Calculated properties

NaMg4(AsO4)3 (I-42d, No. 122), temperature: 300, mass of: As, mass: 50.9 by Boltzmann equation in r²SCAN, with As's mass set to 50.9 → off-diagonal share of the phonon thermal conductivity at 300 K from r2SCAN Boltzmann transport with one atomic species assigned a different mass 12 %, four-phonon contribution to the total scattering rate of heat-carrying phonons at 300 K with one element's mass modified (BTE, r2SCAN) 6 %, mean free path above which phonons carry half of the heat at 300 K (Boltzmann transport equation, r²SCAN, altered mass for one element) 44.6 nm
Mg4Mn2TiO8 (I4/mmm, No. 139) by HSE → cell volume per atom 10.5 Å³/atom
CaHf4N5 (R-3m) by r²SCAN → cell volume per atom 12.1 Å³/atom
c-boron arsenide, +3% biaxial strain in (001), no Poisson relaxation by GFN1-xTB (tight binding) → electron effective mass 0.39 m0